SrYCuTe3 (Cmcm) / r2SCAN+rVV10 / B0 44 GPa
LaAgSe2 (P21/c) / r2SCAN+rVV10 / Ag 4d orbital occupancy per atom 9.8 / occupied Ag 4d band center relative to the valence band maximum -3.99 eV / La 5d orbital occupancy per atom 1.8 / La 4f orbital occupancy per atom 0.2 / occupied La 4f band center relative to the valence band maximum -1.44 eV / Se 4p orbital occupancy per atom 4.7